When BNH5Br [Cmc2_1, No. 36] is calculated with r2SCAN+D3(BJ), the cell volume V (Z = 4) is 338.1 Å³.
When GaAl4P3As2 [Imm2, No. 44] is calculated with DFT (PBE), the unit cell volume is 438.0 Å³, the number of formula units Z is 2 and the volume per atom is 21.90 Å³.
When CuAu-ordered GaAlAs2 is calculated with PET-MAD-S 1.6 (machine-learned potential), the volume of the conventional unit cell is 91.53 Å³ and the number of formula units Z is 1.
We ran optB86b-vdW on SnO [P2_1/c, No. 14] and found that its unit cell volume (8 atoms) is 157.2 Å³.
We ran DFT (PBEsol) on MgAl2S2Se2 [P1, No. 1] and found that its unit cell volume (7 atoms) is 163.6 Å³.
When Cu2HgGeS3Te [Cm, No. 8] is calculated with DFT (r2SCAN), the unit-cell volume (Z = 2) is 350.7 Å³.
We ran optB88-vdW on TbPO4 [I41/amd] and found that its cell volume V is 293.5 Å³ and its number of formula units Z is 4.
We ran DFT (r2SCAN) on SnSi5C4Ge2 [R3] and found that its conventional cell volume (hexagonal axes, 36 atoms) is 516.5 Å³ and its volume per atom is 14.35 Å³.